Calculated properties

compound & space group & theory & RPBE-calculated nitrogen adsorption energy ΔE_N* [eV] \\
\hline
Tb3IrTe2 & C2/m & RPBE & -0.90 \\
Co1 Ga1 Hf1 (11-21) & #189 & RPBE & -1.23 \\
Ba4 O1 Zn1 (100) & #63 & RPBE & -0.78 \\